Simulation summary

crystal  symmetry  functional  remark  result
half-Heusler LaPdBi  -  r2SCAN  -  unit cell volume (Z = 4) 331.9 Å³
RbIF  Fmmm, No. 69  r2SCAN  -  unit cell volume 730.6 Å³; number of formula units Z 8; volume per atom 30.44 Å³
TiTaInC  P-6m2  r2SCAN  -  unit cell volume 121.2 Å³; number of formula units Z 2; volume per atom 15.15 Å³
HfCrP  P-62m  PBEsol  -  unit cell volume (Z = 3) 124.7 Å³
ZrSiC₂  R3m, No. 160  PBE  -  unit cell volume (hexagonal axes) 161.5 Å³; number of atoms in the cell 12
rock-salt YN  Fm3̄m, No. 225  HISS  -  unit cell volume (8 atoms) 115.8 Å³; volume per atom 14.47 Å³
Cs2MgGeTe4  I-42m  HSE06+D3  -  unit cell volume (Z = 2) 564.8 Å³; volume per atom 35.30 Å³
WReO₆ (tungsten rhenium oxide)  P4/mmm, No. 123  r2SCAN  -  unit cell volume (8 atoms) 107.3 Å³; volume per atom 13.41 Å³
Cr₃MnAl₂ intermetallic  P4mm, No. 99  MACE-MPA-0 (machine-learned potential)  -  unit cell volume (Z = 1) 75.23 Å³
chalcopyrite CuGaTe2  I-42d  CHGNet 0.3.0+D3(BJ) (machine-learned potential)  doubtful: it relaxed to a cell whose proportions differ from the given one's by over 8%  unit cell volume 419.7 Å³; number of atoms in the cell 16
Ta₄WTiC₆ (tantalum tungsten titanium carbide)  C2/m, No. 12  SevenNet-0 (machine-learned potential)  -  unit cell volume 263.0 Å³; number of atoms in the cell 24
Sc3SiS2  Immm  HSE06  -  unit cell volume (12 atoms) 222.5 Å³; volume per atom 18.54 Å³
LaZn₃Si₂ (lanthanum zinc silicide)  C2/m, No. 12  r2SCAN  -  unit cell volume (Z = 4) 442.8 Å³
ZrPb₂CGe₂  I4̄m2, No. 119  HSE06  -  unit cell volume (12 atoms) 279.2 Å³
PbGe (lead germanide)  F4̄3m, No. 216  SevenNet-l3i5 (machine-learned potential)  -  unit cell volume 268.0 Å³; number of atoms in the cell 8; volume per atom 33.51 Å³
SnSi2O6  C2  rigid-ion Morse (force field)  -  unit cell volume 266.8 Å³; number of atoms in the cell 18
Ti4FeAu3  P4/mmm  PBEsol  -  unit cell volume (8 atoms) 122.8 Å³
Ba₂P₇I  P2₁/m, No. 11  r²SCAN+rVV10  -  unit cell volume 530.8 Å³; number of formula units Z 2
Cs₂CaCd₂Te₄ (cesium calcium cadmium telluride)  C2/m, No. 12  r2SCAN  -  unit cell volume 699.0 Å³; number of formula units Z 2
CdSn₅Te₅S  Cm, No. 8  SevenNet-l3i5 (machine-learned potential)  -  unit cell volume 751.5 Å³; number of atoms in the cell 24
Fe₄Co₈In₃Ga intermetallic  Pm3̄m, No. 221  PBEsol  -  unit cell volume 196.8 Å³; number of atoms in the cell 16; volume per atom 12.30 Å³
CsTaF₆ (cesium tantalum fluoride)  R3̄m, No. 166  PET-MAD-S 1.6 (machine-learned potential)  -  unit cell volume (hexagonal axes, 24 atoms) 453.6 Å³; volume per atom 18.90 Å³
Ti8ON3  C2/m  r2SCAN  -  unit cell volume 294.5 Å³; number of atoms in the cell 24; volume per atom 12.27 Å³
FeF3  Cmmm  r²SCAN+U  -  unit cell volume 247.8 Å³; number of atoms in the cell 16
Sr₂ZrCl₈ (strontium zirconium chloride)  P2₁/c, No. 14  r²SCAN+rVV10  -  unit cell volume (22 atoms) 636.2 Å³
CoPd₄In₅ intermetallic  P4/mmm, No. 123  PBEsol  -  unit cell volume 166.4 Å³; number of formula units Z 1
CaZr₂Pt₂ intermetallic  I4/mmm, No. 139  rVV10  -  unit cell volume (Z = 2) 239.2 Å³
CsHgSbTe₃  P2₁/c, No. 14  r2SCAN  -  unit cell volume (24 atoms) 948.5 Å³
Mg₆MoTe₃₅O₇₈  P1, No. 1  r2SCAN  -  unit cell volume (Z = 1) 1726 Å³
LuFe intermetallic  Cmcm, No. 63  r2SCAN  -  unit cell volume (Z = 4) 160.1 Å³; volume per atom 20.01 Å³
Ir₄Sb₄SeS₃  R3, No. 146  SevenNet-0 (machine-learned potential)  -  unit cell volume (hexagonal axes) 696.5 Å³; number of formula units Z 3; volume per atom 19.35 Å³
Ba₂AlO₄ (barium aluminum oxide)  I4/mmm, No. 139  SevenNet-l3i5 (machine-learned potential)  -  unit cell volume 213.7 Å³; number of formula units Z 2; volume per atom 15.26 Å³